DFT results

Q: What does r2SCAN give for TaW2Ge (tantalum tungsten germanide) (P42/n, No. 86)?
A: The net magnetic moment is 0.00 μB/atom.

Task: estimate the BEEF-vdW result for IrSi3 (P63mc).
Answer: net magnetic moment 0.00 μB/atom